Simulation summary

hexagonal BeO(10$\bar{1}$0)/cubic InAs(110) interface, fit 2; r²SCAN+rVV10 with HSE06 band edges; VBM of the film relative to the substrate -3.64 eV; CBM of the film relative to the substrate 5.66 eV
monoclinic Ga$_2$O$_3$(100)/cubic GaN(110) interface; r²SCAN+rVV10 with HSE06 band edges; VBM of the film relative to the substrate -1.48 eV; CBM of the film relative to the substrate -0.316 eV [measured: the interface of GaN with Ga2O3: valence band offset = 1 eV (GaN's edge is the higher, electron-beam evaporated Ga2O3, XPS), conduction band offset = 0.1 eV (Ga2O3's edge is the higher, polycrystalline Ga2O3, by oxidation, XPS Kraut method)]
rhombohedral AlF$_3$(01$\bar{1}$2)/t-ZrO$_2$(100) interface; r²SCAN+rVV10 with HSE06 band edges; VBM of the film relative to the substrate -7.15 eV; CBM of the film relative to the substrate -2.10 eV
cubic NaBr(110)/orthorhombic Ca$_2$SnO$_4$(010) interface, fit 2; r²SCAN+rVV10 with HSE06 band edges; VBM of the film relative to the substrate -0.254 eV; CBM of the film relative to the substrate 0.608 eV
tetragonal ZnF$_2$(100)/cubic Ge(110) interface; r²SCAN+rVV10 with HSE06 band edges; VBM of the film relative to the substrate -4.97 eV; CBM of the film relative to the substrate 0.514 eV
tetragonal MgF$_2$(101)/rhombohedral MgB$_9$N(0001) interface; r²SCAN+rVV10 with HSE06 band edges; VBM of the film relative to the substrate -5.17 eV; CBM of the film relative to the substrate 2.11 eV
cubic RbBr(100)/rhombohedral IrF$_3$(10$\bar{1}$1) interface; r²SCAN+rVV10 with HSE06 band edges; VBM of the film relative to the substrate -1.98 eV; CBM of the film relative to the substrate 0.145 eV
I41/amd HfSiO4(110) on P63/mmc BaAgSb(10-10); r²SCAN+rVV10 with HSE06 band edges; VBM of the film relative to the substrate -5.56 eV; CBM of the film relative to the substrate 1.38 eV
cubic CaS(100)/orthorhombic FeP$_2$(101) interface; r²SCAN+rVV10 with HSE06 band edges; VBM of the film relative to the substrate -1.14 eV; CBM of the film relative to the substrate 0.641 eV
P-3m1 La2O3(0001) on R-3m CsICl2(10-11); r²SCAN+rVV10 with HSE06 band edges; VBM of the film relative to the substrate 0.15 eV; CBM of the film relative to the substrate 2.21 eV
trigonal SrMg$_2$As$_2$(10$\bar{1}$1)/hexagonal CdS(10$\bar{1}$0) interface; r²SCAN+rVV10 with HSE06 band edges; VBM of the film relative to the substrate 1.00 eV; CBM of the film relative to the substrate 0.67 eV
antifluorite Na$_2$Te(111)/cubic BaS(100) interface; r²SCAN+rVV10 with HSE06 band edges; VBM of the film relative to the substrate 0.654 eV; CBM of the film relative to the substrate 0.309 eV
R-3m CuAlO2(01-12) on F-43m BAs(110); r²SCAN+rVV10 with HSE06 band edges; VBM of the film relative to the substrate -1.28 eV; CBM of the film relative to the substrate 0.467 eV
hexagonal BN(0001)/scheelite-type CaWO$_4$(101) interface; r²SCAN+rVV10 with HSE06 band edges; VBM of the film relative to the substrate 0.167 eV; CBM of the film relative to the substrate 0.103 eV
ReO3-type ScF$_3$(110)/rhombohedral LaSb$_5$O$_{12}$(10$\bar{1}$4) interface; r²SCAN+rVV10 with HSE06 band edges; VBM of the film relative to the substrate -2.85 eV; CBM of the film relative to the substrate 1.24 eV
cubic RbCl(110)/tetragonal Dy$_2$O$_2$Te(101) interface; r²SCAN+rVV10 with HSE06 band edges (remark: 4f levels left out); VBM of the film relative to the substrate -4.06 eV; CBM of the film relative to the substrate 0.567 eV
trigonal MgCl$_2$(0001)/monoclinic HfS$_3$(001) interface; r²SCAN+rVV10 with HSE06 band edges; VBM of the film relative to the substrate -2.37 eV; CBM of the film relative to the substrate 2.69 eV
tetragonal Cu$_2$ZnSnSe$_4$(001)/trigonal Si$_3$N$_4$(10$\bar{1}$0) interface; r²SCAN+rVV10 with HSE06 band edges; VBM of the film relative to the substrate 1.48 eV; CBM of the film relative to the substrate -3.90 eV
cubic PbTe(100)/cubic Si(110) interface, fit 3; r²SCAN+rVV10 with HSE06 band edges; VBM of the film relative to the substrate 0.0491 eV; CBM of the film relative to the substrate -0.681 eV
β-ThCl$_4$(001)/cubic Si(100) interface, fit 2; r²SCAN+rVV10 with HSE06 band edges; VBM of the film relative to the substrate -2.86 eV; CBM of the film relative to the substrate 1.10 eV
trigonal MgBr$_2$(0001)/trigonal Sm$_2$O$_2$S(0001) interface, fit 2; r²SCAN+rVV10 with HSE06 band edges (remark: 4f levels left out); VBM of the film relative to the substrate -2.22 eV; CBM of the film relative to the substrate -0.694 eV
monoclinic La$_2$Si$_2$O$_7$(011)/cubic Cu$_3$NbSe$_4$(110) interface; r²SCAN+rVV10 with HSE06 band edges; VBM of the film relative to the substrate -1.40 eV; CBM of the film relative to the substrate 3.40 eV
cubic PbSe(100)/cubic PbTiO$_3$(100) interface; r²SCAN+rVV10 with HSE06 band edges; VBM of the film relative to the substrate 1.76 eV; CBM of the film relative to the substrate -0.634 eV
I-42m Cu2CdSnS4(001) on P-43m Cu3VS4(100); r²SCAN+rVV10 with HSE06 band edges; VBM of the film relative to the substrate 0.39 eV; CBM of the film relative to the substrate -0.55 eV